Formula, Theory, Remark, Result
film of As2Te3(100) (C2/m) on AuBr(001) (P42/ncm), r²SCAN+rVV10, -, work of separation 0.19 J m⁻²; shortest interatomic distance across the interface 3.52 Å; interface dipole (ID) 0.09 eV
Si-terminated La2SiO5(010) with an Ag(001) overlayer, r²SCAN+rVV10, this method failed a lab check: a work of adhesion's change between two substrates, work of separation 0.69 J m⁻²; work of adhesion W_ad (at most 2γ_metal) 0.69 J m⁻²; wetting angle θ 118 deg
"film of GaSb(110) (F-43m) on InGaSb2(112) (P-4m2) [zincblende (110)], lattice match 2", r²SCAN+rVV10, -, work of separation 1.27 J m⁻²; shortest interatomic distance across the interface 2.65 Å; interface dipole (ID) 0.0681 eV
R-3m Sb(0001) on P213 PtAl(111), r²SCAN+rVV10, -, work of separation 1.81 J m⁻²; shortest interatomic distance across the interface 2.61 Å
film of FePt(001) (P4/mmm) on BaTiO3(100) (Amm2), r²SCAN+rVV10, this method failed a lab check: work of separation, work of separation 3.41 J m⁻²
film of MgO(100) (Fm-3m) on Cu2ZnGeS4(110) (I-42m), r²SCAN+rVV10, -, work of separation 0.430 J m⁻²; shortest interatomic distance across the interface 2.00 Å; interface dipole (ID) -1.40 eV
film of Ni2Si(001) (Pnma) on CdF2(111) (Fm-3m), r²SCAN+rVV10, this method failed a lab check: work of separation, work of separation 0.892 J m⁻²
film of Ag2SiO3(011) (P212121) on Te(10-10) (P3121), r²SCAN+rVV10, -, work of separation 0.99 J m⁻²; shortest interatomic distance across the interface 2.61 Å; interface dipole (ID) -0.13 eV
film of Ti5Si4(001) (P41212) on Ba3In2O6(001) (I4/mmm), r²SCAN+rVV10, this method failed a lab check: work of separation, work of separation 2.04 J m⁻²
film of La10Si8O3(10-10) (P6/mmm) on MoO2(10-1) (P21/c), r²SCAN+rVV10, -, work of separation 2.45 J m⁻²; shortest interatomic distance across the interface 1.75 Å; contact potential difference Φ(film) − Φ(substrate) -1.85 eV
P42/mnm GeO2(100) on P42/nmc ZrO2(100), r²SCAN+rVV10, -, work of separation 1.27 J m⁻²; shortest interatomic distance across the interface 1.78 Å; interface dipole (ID) 2.21 eV
film of PtCoO2(0001) (R-3m) on BiVO4(110) (C2/c), r²SCAN+rVV10, this method failed a lab check: work of separation, work of separation 2.31 J m⁻²
film of Sb(0001) (R-3m) on K2Se(110) (Fm-3m), r²SCAN+rVV10, this method failed a lab check: work of separation, work of separation 0.35 J m⁻²
film of PaIr3(111) (Pm-3m) on Pt(111) (Fm-3m), r²SCAN+rVV10, -, work of separation 4.54 J m⁻²; shortest interatomic distance across the interface 2.82 Å; contact potential difference Φ(film) − Φ(substrate) -1.50 eV
Fm-3m Ir(111) on Pm-3m NbIr3(111), r²SCAN+rVV10, -, work of separation 6.04 J m⁻²; shortest interatomic distance across the interface 2.72 Å; contact potential difference Φ(film) − Φ(substrate) 0.248 eV
bixbyite-structured In2O3(110) with a Ni(001) overlayer, r²SCAN+rVV10, this method failed a lab check: a work of adhesion's change between two substrates, work of separation 2.22 J m⁻²; work of adhesion W_ad (at most 2γ_metal) 2.22 J m⁻²; wetting angle θ 104 deg
Fm-3m PbTe(100) on P3121 Te(10-10), r²SCAN+rVV10, -, work of separation 0.367 J m⁻²; shortest interatomic distance across the interface 3.36 Å; interface dipole (ID) -0.0274 eV
I-42d ZnSiAs2(100) on Pnma CaTiO3(010), r²SCAN+rVV10, -, work of separation 0.47 J m⁻²; shortest interatomic distance across the interface 1.90 Å; interface dipole (ID) 3.12 eV
R32 Ni3Se2(01-12) on P4132 Nb3Al2C(110), r²SCAN+rVV10, -, work of separation 3.24 J m⁻²; shortest interatomic distance across the interface 2.34 Å; contact potential difference Φ(film) − Φ(substrate) 0.89 eV
"I4/mcm Ta2B(101) on Fm-3m TaN(100), fit 2", r²SCAN+rVV10, -, work of separation 3.29 J m⁻²; shortest interatomic distance across the interface 2.03 Å; contact potential difference Φ(film) − Φ(substrate) 0.848 eV
film of Zr2InN(0001) (P63/mmc) on MgS(100) (Fm-3m), r²SCAN+rVV10, this method failed a lab check: work of separation, work of separation 1.63 J m⁻²
film of Au(111) (Fm-3m) on BaZnO2(0001) (P3121), r²SCAN+rVV10, this method failed a lab check: work of separation, work of separation 1.21 J m⁻²
"Pm-3n Nb3Sn(100) on Fm-3m Cu(100), fit 3", r²SCAN+rVV10, -, work of separation 3.29 J m⁻²; shortest interatomic distance across the interface 2.60 Å; contact potential difference Φ(film) − Φ(substrate) -0.396 eV
film of Ca4P2O(101) (I4/mmm) on Ag3PSe4(010) (Pmn21), r²SCAN+rVV10, -, work of separation 1.09 J m⁻²; shortest interatomic distance across the interface 2.32 Å; interface dipole (ID) -1.71 eV